When ScZr4 intermetallic [I4/m] is calculated with r2SCAN, the electrons outside the atoms per formula unit is 0.03. We ran r2SCAN on BaSr2CaPt intermetallic [P4/mmm] and found that its electrons outside the atoms per formula unit is 0.26. When Ba3AlO4 [Pnma] is calculated with r2SCAN, the electrons outside the atoms per formula unit is 0.28. We ran r2SCAN on Y8CN3S3 [R-3m] and found that its electrons outside the atoms per formula unit is 0.27. When C2TeY4 [Cmcm] is calculated with r2SCAN, the electrons outside the atoms per formula unit is 0.13. When scandium tin arsenide (Sc5Sn2As) [I4/mcm] is calculated with r2SCAN, the electrons outside the atoms per formula unit is 0.33. When NbBeBi intermetallic [Cmcm] is calculated with r2SCAN+rVV10, the electrons outside the atoms per formula unit is 0.72.